First-principles data

hexagonal NbFeIr₆ (P-6m2, no. 187) by PBEsol (remark: not the ground state) → magnetic moment 2.62 μB per formula unit
hexagonal Ba₂AlGeF₂ (P6₃/mmc, no. 194) by r2SCAN+rVV10 → net moment 0.00 μB/formula unit